Computed values

Within r²SCAN, Zr₄ReZn₃ (#123) is found to have an interband ε2 (3 eV) of 19 and an interband ε2 (5 eV) of 9.8.